formula  symmetry  system  functional  calculated band gap [eV]  measured
(SCl2)(POCl3)  P21/m  -  r²SCAN+D4  1.99  -
Al₃Hf₂Pt  #194  -  r2SCAN meta-GGA  0.00  -
ScTiN2  I41/amd  -  r2SCAN meta-GGA  0.00  -
KTaMoO6  R3  -  DD-r²SCANH with spin-orbit coupling  6.04  -
zinc-blende SZn  -  -2.4% axial strain in the [111] direction  GW (G0W0@PBEsol)  3.30  unstrained SZn (zincblende, F-43m): band gap 3.68 eV (300 K)
Cs₃SnTe  #194  -  DFT (PBE)  0.84  -
AgAu₂IS  #129  -  HSE06 hybrid DFT  0.96  -
zinc-blende BeTe  -  uniaxial [111] strain of +2%, laterally clamped  DFT (PBEsol)  1.77  unstrained BeTe (F-43m): band gap 2.8 eV
LuSeF  I4/mmm  -  r2SCAN meta-GGA  2.91  -
SrZn(CN2)2  Cmcm  -  HSE06 hybrid DFT  4.35  -
antifluorite Li2Se  Fm-3m  +1.6% uniaxial strain along [001]  r2SCAN meta-GGA  3.44  -
ZnO  F-43m  -  HSE06@PBE  2.45  band gap 3.27 eV (zinc blende)